First-principles data

formula  symmetry  system  functional  E(−/+) - E_VBM [eV]  E_CBM - E(−/+) [eV]
La2ZnPdO6  P2_1/c, monoclinic  Mg on the La site (Mg(La))  HSE06  0.39  2.55